DFT results

PBEsol run on orthorhombic CuPSe (Pnma, orthorhombic), (011) surface finished: surface energy = 0.38 J/m2
r2SCAN run on orthorhombic yttrium telluride (Y₃Te₂) (Pnma, orthorhombic), (100) surface finished: surface energy = 0.74 J/m2
r2SCAN run on stannite Cu2HgSnSe4 (I-42m), (101) surface, ending in half a plane of Hg over Se finished: surface energy = 0.38 J/m2
r2SCAN run on gamma-UO₃ (I4₁/amd, tetragonal), (211) surface (remark: may be polar) finished: surface energy = 0.65 J/m2